Simulation summary

r2SCAN+rVV10 predicts that monolayer WSe2 on PtTe2 has a rigid work of separation of 0.282 J/m², an out-of-plane spacing between the 2D layer and the electrode of 3.55 Å, a work function Φ of the contact of 4.41 eV and a vacuum level with the sheet relative to that without it of -0.0440 eV.
r2SCAN+rVV10 predicts that monolayer PtTe2 on Sb(01-12) has a rigid work of separation of 0.398 J/m², an out-of-plane spacing between the 2D layer and the electrode of 3.322 Å, a work function Φ of the contact of 4.256 eV and a vacuum level with the sheet relative to that without it of 0.175 eV.
r2SCAN+rVV10 predicts that the Au(111)/PbI2 monolayer junction has a rigid work of separation of 0.395 J/m², an out-of-plane spacing between the 2D layer and the electrode of 3.08 Å, a work function Φ of the contact of 5.188 eV and a vacuum level with the sheet relative to that without it of -0.789 eV.
r2SCAN+rVV10 gives monolayer HfS2 on Pb(111) a rigid work of separation of 0.482 J/m², an out-of-plane spacing between the 2D layer and the electrode of 3.12 Å, a work function Φ of the contact of 3.84 eV and a vacuum level with the sheet relative to that without it of 1.24 eV.